{"formula": "Ba2 Br1 Cl1 H2 O2", "sg": "P3m1, No. 156", "xc": "DFT-r2SCAN", "closest O–H contact distance [Å]": 0.97, "closest Ba–O contact distance [Å]": 2.66, "closest H–Cl contact distance [Å]": 3.01, "closest H–Br contact distance [Å]": 3.09}
{"formula": "amorphous Sb30Ge26Se44", "xc": "r²SCAN+rVV10", "remark": "a learned potential made the glass", "harmonic heat capacity at 500 K [J/g·K]": 0.272, "harmonic heat capacity at 600 K [J/g·K]": 0.274}